First-principles data

We ran DFT-r2SCAN on Y2PS [R-3m] and found that its plasma energy ħω_p is 5.2 eV, its rms Fermi velocity √⟨v_F²⟩ is 0.85 ×10⁶ m/s, its ħω_ln is 21 meV, its ħω̄_2 is 25 meV, its product λ⟨ω²⟩ of electron-phonon coupling strength and mean-square phonon energy is 180 meV² and its phonon energy at which the cumulative electron-phonon coupling λ(ω) reaches half its total is 19 meV.
We ran DFT-r2SCAN on TiGa2 [I4_1/amd] and found that its plasma energy ħω_p along a is 3.7 eV and its Drude plasma energy ħω_p in the c direction is 2.9 eV.
We ran PBEsol + spin-orbit coupling on NiCuSb2 [P-3m1] and found that its plasma energy ħω_p is 6.2 eV, its rms Fermi velocity √⟨v_F²⟩ is 0.85 ×10⁶ m/s, its ħω_ln is 13 meV, its ħω̄_2 is 15 meV, its product λ⟨ω²⟩ of electron-phonon coupling strength and mean-square phonon energy is 67 meV² and its phonon energy at which the cumulative electron-phonon coupling λ(ω) reaches half its total is 14 meV.
When LiSmCu2P2 [P-3m1] is calculated with DFT-r2SCAN, the plasma energy ħω_p is 2.0 eV, the rms Fermi velocity √⟨v_F²⟩ is 0.63 ×10⁶ m/s, the ħω_ln is 17 meV, the ħω̄_2 is 23 meV, the product λ⟨ω²⟩ of electron-phonon coupling strength and mean-square phonon energy is 65 meV² and the phonon energy at which the cumulative electron-phonon coupling λ(ω) reaches half its total is 16 meV.
We ran DFT-r2SCAN on LaRu2P2 [I4/mmm] and found that its plasma energy ħω_p is 4.4 eV, its rms Fermi velocity √⟨v_F²⟩ is 0.49 ×10⁶ m/s, its N_↑(EF) + N_↓(EF) is 0.55 per eV per atom, its electron-phonon coupling parameter λep is 0.67, its electron–phonon transport coupling constant λtr is 0.78 and its median phonon energy weighted by α_tr²F(ω)/ω is 10 meV.
When Er2CdGe2 [P4/mbm] is calculated with DFT-r2SCAN, the plasma energy ħω_p along a is 2.9 eV and the Drude plasma energy ħω_p in the c direction is 3.5 eV.
When La6Sn3O2 [I4/mmm] is calculated with DFT-r2SCAN, the plasma energy ħω_p is 2.2 eV, the rms Fermi velocity √⟨v_F²⟩ is 0.32 ×10⁶ m/s, the N_↑(EF) + N_↓(EF) is 0.52 per eV per atom, the electron-phonon coupling parameter λep is 0.39, the electron–phonon transport coupling constant λtr is 0.39 and the median phonon energy weighted by α_tr²F(ω)/ω is 12 meV.
When CuGeAsTe [R3m] is calculated with PBEsol + spin-orbit coupling, the plasma energy ħω_p along a is 2.8 eV and the Drude plasma energy ħω_p in the c direction is 2.5 eV.